Compound  Symmetry  Theory  Average distance from In to its 4 nearest neighbors [angstrom]  Average distance from Al to its 4 nearest neighbors [angstrom]
AlInP2  Cm  PBE  2.572  2.390
AlInGa₄Se₃S₃  Cm, monoclinic  r2SCAN+D3(BJ)  2.569  2.360